DFT results

Compound, Symmetry, Case, Functional, Remark, Result, measured
Ca3In2As4, "Pnnm, no. 58", "(110)-oriented surface, As-terminated, with In, Ca and As beneath", r²SCAN+rVV10, -, mean tensile surface stress (τ_11 + τ_22)/2 0.1 N/m, -
TlSrPuBr6, P-31c, -, r²SCAN+U, -, Tl-site V_zz 1.16 ×10²¹ V/m²; EFG asymmetry parameter η at the Tl site 0.53; Sr-site V_zz 1.55 ×10²¹ V/m²; EFG asymmetry parameter η at the Sr site 0.10; size of the Sr NMR quadrupolar coupling C_Q 11.4 MHz; highest NQR transition frequency for Sr 1.90 MHz, -
CuGaS2(110) (I-42d) with a Ba2TiO4(10-1) (P21/c) overlayer, -, -, r²SCAN+rVV10, -, work of separation 1.13 J/m^2; shortest interatomic distance across the interface 1.84 Å; interface dipole barrier -2.81 eV, -
Mg3In11, Immm, -, r²SCAN, -, mean Bader charge on magnesium atoms 1.36 e; mean Bader charge on indium atoms -0.37 e, -
NbCrTe5, "P21/m, no. 11", "(010)-oriented surface, d_slab = 5.7 Å", HSE, -, magnetic moment per atom 0.43 Bohr magnetons per atom, -
Pt5Zn, "P4/mmm, no. 123", -, HSEsol, -, calculated electronic band gap 0.00 eV, -
Ti2ZrMo2, "R-3m, no. 166", -, EAM (force field), -, single-crystal elastic constant C44 46.85 GPa; Poisson's ratio (Hill) 0.326; polycrystalline longitudinal elastic wave velocity v_l 5.641 km/s; v_t (polycrystal) 2.869 km/s; Debye temperature derived from elastic moduli 368.8 K, -
Zr4RuCu, "Cmmm, no. 65", "biaxial ε_∥ = -1%, (100) plane", PET-OMAD-S (machine-learned potential), -, V/N 18.4 Å^3/atom, -
Pd8ZnAl2, "C2/m, no. 12", -, r²SCAN, -, "absorption cross section per particle volume (C_abs/V) for a small sphere immersed in water, 400 to 700 nm 20 μm²/μm³; absorption cross section per particle volume (C_abs/V) for a small sphere immersed in water, 700 to 1350 nm 5.0 μm²/μm³", -
Rb3Pr3P4S16, "P-1, no. 2", "S monovacancy, site multiplicity 2, Wyckoff letter i, coordinates 0.27, 0.08, 0.7", r²SCAN+rVV10 with HSE06 band edges, further charges may be stable, number of unpaired electrons per defect of charge +2 0.00; number of unpaired electrons per defect of charge +1 1; number of unpaired electrons per defect of charge 0 0.00, -
zinc-blende gallium nitride, "F-43m, no. 216", uniaxial strain ε = +1.6% along [110], r²SCAN, -, average electron effective mass 0.17 m_e, "unstrained GaN (zincblende, F-43m): electron mass = 0.15 m_e (band edge)"
wurtz-stannite AgCd2GaS4, -, hole-type charge carriers, r²SCAN + spin-orbit coupling, -, absolute Seebeck coefficient S(T = 900 K) at doping level N = 1e+18 cm⁻³ 735 uV/K; absolute Seebeck coefficient S(T = 900 K) at doping level N = 1e+19 cm⁻³ 538 uV/K; absolute Seebeck coefficient S(T = 900 K) at doping level N = 1e+20 cm⁻³ 342 uV/K; absolute Seebeck coefficient S(T = 900 K) at doping level N = 1e+21 cm⁻³ 163 uV/K, -
Hf4PdGa, "I422, no. 97", -, r²SCAN, -, distance between the nearest palladium and gallium atoms 2.64 Å; distance between the nearest hafnium and palladium atoms 2.84 Å, -
La3ZnO, "Imma, no. 74", -, r²SCAN, -, shear modulus of elasticity 24 GPa; tensile modulus 65 GPa, -
ordered Rb0.5K0.5Ba0.5Sr0.5Cl3, "R3, no. 146", -, GGA-PBEsol, -, calculated lowest direct bandgap 5.283 eV, -
YScPt2, "P21/m, no. 11", -, r²SCAN, -, shear modulus of elasticity 37.4 GPa; tensile modulus 101 GPa; Poisson ratio (ν) 0.35; ρ_calc 11 g/cc; inverse volume compressibility 106 GPa; universal anisotropic index 1.6, -